Computed values

Compound	Space group	System	observed	Theory	Remark	Result
tetragonal LaRhPdSnSb	P4/nmm, #129	-	-	DFT-r2SCAN	-	La 5d orbital occupancy per atom 2.1; occupied La 5d band center relative to the Fermi level -2.34 eV; La 4f orbital occupancy per atom 0.2; occupied La 4f band center relative to the Fermi level -1.83 eV; Rh 4d orbital occupancy per atom 8.4; occupied Rh 4d band center relative to the Fermi level -2.64 eV
rhombohedral MgAl2Se4 (magnesium aluminum selenide)	R-3m, #166	-	-	rVV10	-	enthalpy of formation -0.96 eV/atom
cubic CaF2 (calcium fluoride)	Fm-3m, #225	started as fluorite	band gap = 11.8 eV (indirect)	DFT-HSE06	-	computed energy gap 9.35 eV
triclinic Na2Nb4O7(SeO3)4	P-1, #2	-	-	DFT-r2SCAN	-	Nb 4d orbital occupancy per atom 2.5; occupied Nb 4d band centre relative to the VBM -3.70 eV; Se 4p orbital occupancy per atom 2.1; occupied Se 4p band centre relative to the VBM -4.84 eV; O 2p orbital occupancy per atom 4.9; occupied O 2p band centre relative to the VBM -2.53 eV
orthorhombic ZnGaSbTe	Pmc2_1, #26	-	-	DFT-r2SCAN	-	modulus of rigidity (G) 27 GPa; Young's modulus of elasticity 69 GPa
orthorhombic VFeSi (vanadium iron silicide)	Amm2, #38	-	-	DFT-r2SCAN	-	total magnetic moment per atom 0.00 μ_B/atom
NiGeSb	R-3m	-	-	PET-OMat-S (machine-learned potential)	-	V/N 20.0 Å^3/atom
monoclinic Fr6I5Cl	C2/m, #12	-	-	r2SCAN+rVV10	-	enthalpy of formation -1.77 eV/atom
orthorhombic NiRhZn6 intermetallic	Fmmm, #69	-	-	DFT-r2SCAN	-	Ni 3d partial density of states at the Fermi level per eV per Ni atom 0.50; Rh 4d partial density of states at the Fermi level per eV per Rh atom 0.52; Zn 3d partial density of states at the Fermi level per eV per Zn atom 0.009
monoclinic Na2LuScSeS3	Pm, #6	-	-	DFT-PBEsol	-	V/N 21.1 Å^3/atom
trigonal Sr3Al3Si2SbO14	P321, #150	-1.5% biaxial strain in the (0001) plane	-	DFT-PBEsol	-	V/N 12.5 Å^3/atom
Cu2ZnGeS2.5Se1.5	I-42m, #121	random solid solution	-	DFT-HSE06	-	energy gap to the conduction band edge at the zone-boundary point k = (0.5, 0.5, 0) 1.52 eV
R-3c GaF3(10-14) on I-42d SiO2(100)	-	-	-	r2SCAN+rVV10 with HSE06 band edges	-	valence band offset Ev(GaF3) − Ev(SiO2) -2.07 eV; conduction band offset Ec(GaF3) − Ec(SiO2) -2.14 eV
orthorhombic CaIrGaSn intermetallic	Cmc2_1, #36	-	-	DFT-r2SCAN	-	average atomic basin volume of calcium from Bader analysis 13.6 Å^3; average atomic basin volume of iridium from Bader analysis 26.3 Å^3; average atomic basin volume of gallium from Bader analysis 18.0 Å^3; average atomic basin volume of tin from Bader analysis 24.7 Å^3
monoclinic Ca3Ga3Al intermetallic	C2/m, #12	-	-	DFT-r2SCAN	-	ρ 3.49 g/cc; decomposition energy (negative if stable) 4 meV atom⁻¹; cohesive energy of the solid 3.14 eV/atom; density of states at the Fermi level 0.50 per eV per atom
tetragonal V2NiB2 (vanadium nickel boride)	P4/mbm, #127	-	-	DFT-r2SCAN	-	Drude plasma frequency 3.03 eV; root mean square (RMS) electron velocity on the Fermi surface 2.16 ×10⁵ m/s; ρ0λ product 12.5 ×10⁻¹⁶ Ω m²; lowest plasma frequency ωp 2.95 eV; plasma frequency along the direction where it is highest 3.06 eV; product of resistivity and electron mean free path along the most favourable axis 11.7 ×10⁻¹⁶ Ω m²
Al11O15N	P1	O vacancy, site 1a at 0.5 1.0 0.25	-	DFT-HSE06	further charges may be stable	charge-state transition level (2+/+) referenced to the VBM 2.53 eV; charge-state transition level (2+/+) under the CBM 3.42 eV; charge-state transition level (+/0) referenced to the VBM 2.91 eV; charge-state transition level (+/0) under the CBM 3.04 eV
orthorhombic Hf3MoIr2 intermetallic	Cmmm, #65	-	-	RPA@r2SCAN	-	enthalpy of formation -0.75 eV/atom
monoclinic BiScS3 (bismuth scandium sulfide)	P2_1/m, #11	-	-	r2SCAN+rVV10	-	effective hole mass along a direction tilted 5° from the normal to the a–b plane 0.41 mₑ; hole effective mass along b 1.0 mₑ; mh* (5° from a) 1.1 mₑ
SrMo6S8	R-3	-	-	DFT-r2SCAN	-	bulk modulus (K) 59.9 GPa
tetragonal Zr2ZnAl intermetallic	P4/mmm, #123	-	-	DFT-r2SCAN	-	interband imaginary permittivity ε″ at 0.5 eV 66; interband imaginary permittivity ε″ at 0.75 eV 55; interband imaginary permittivity ε″ at 1 eV 31; interband imaginary permittivity ε″ at 1.25 eV 22; interband imaginary permittivity ε″ at 1.5 eV 19; interband imaginary permittivity ε″ at 2 eV 16
monoclinic Sr2NbMoO6 (strontium niobium molybdenum oxide)	P2_1/c, #14	-	-	r2SCAN+U	-	Nb 4d orbital occupancy per atom 2.6; occupied Nb 4d band centre relative to the VBM -5.38 eV; Mo 4d orbital occupancy per atom 4.1; occupied Mo 4d band centre relative to the VBM -3.24 eV; O 2p orbital occupancy per atom 5.1; occupied O 2p band centre relative to the VBM -3.96 eV
Ag5Al3	C2/m	-	-	DFT-r2SCAN	-	relative increase in electrical resistivity with temperature at 300 K 0.36 % per K; ρ(77 K) 1.2 μΩ·cm; electrical resistivity ρ at 300 K of a 8 nm wire oriented along the most favourable of the three axes 18 μΩ·cm; current-weighted MFP at 300 K 18 nm; Drude lifetime τD at T = 300 K 15 fs; carrier thermal conductivity at 300 K according to the Wiedemann–Franz law 98 W/(m K)
P6_422 TaSi2(10-10)/Fm-3m NiSi2(110) interface	-	-	-	r2SCAN+rVV10	-	work of separation 2.79 J/m2; shortest nearest-neighbour distance across the interface 2.36 Å; work function of TaSi2 minus that of NiSi2 -0.91 eV